Formula  Symmetry  Functional  Enthalpy of formation [eV per atom]
Li5CoN2Br  P4/mmm  r²SCAN  -0.70
Au2HgTe2  Pmmn  SG4  0.01
Yb3IrC4  C2/m  r2SCAN+rVV10  -0.40
Rb3Pb2NiF9  P-3m1  r2SCAN+U  -2.66